Formula, Method, Separation between the metal and substrate slabs [Å]
Bi(0001) deposited on YVO4(110), r2SCAN+rVV10, 2.73
Ni(111) deposited on KTaO3(110), r2SCAN+rVV10, 1.44
CoAl(110) deposited on BP(110), r2SCAN+rVV10, 1.80
Ni(001) on PbO(001) (litharge structure), r2SCAN+rVV10, 2.31
Ag(111) deposited on Sr-terminated SrZrO3(010), r2SCAN+rVV10, 2.68
CuAu(101) deposited on CaMoO4(112), r2SCAN+rVV10, 1.76
Fe(110) on HfO2(111) (baddeleyite structure), r2SCAN+rVV10, 1.38
Ta(110) deposited on corundum-structured Al2O3(11−20), r2SCAN+rVV10, 1.54